## Mo₂ReSSe₅ (space group Cm, no. 8)
r2SCAN+D3(BJ) results
unit-cell volume (Z = 2): 357.0 Å³

## cristobalite-type BPO4 (space group I-4)
MACE-MPA-0 (machine-learned potential) results
unit-cell volume (12 atoms): 132.9 Å³
volume per atom: 11.07 Å³